Ag2NiRh (space group P4/mmm, #123) by LDA (remark: doubtful: a missing or small moment may come from starting with too little spin, or none) => net magnetic moment μ 0.00 μ_B/atom
gamma-LiFeO2 (space group I41/amd) by r²SCAN => net magnetic moment μ 0.00 μ_B/atom
ZnFe2Ti (space group Fm-3m, #225) by r²SCAN => net magnetic moment μ 0.96 μ_B/atom
Sn3RuZr2Hf3 (space group P6_3/mcm, #193) by r²SCAN => net magnetic moment μ 0.00 μ_B/atom
CoI2, sheet, two layers, turned 180°, I over I by HSE06 => net magnetic moment μ 0.33 μ_B/atom
aluminium cyclohexaphosphate (AlP3O9) by r2SCAN+rVV10 => net magnetic moment μ 0.00 μ_B/atom
NiPd2O4 (space group C2/m) by PBE+U => net magnetic moment μ 0.03 μ_B/atom
Bi3Zn2Na3 (space group Cmcm, #63) by r2SCAN+rVV10 => net magnetic moment μ 0.00 μ_B/atom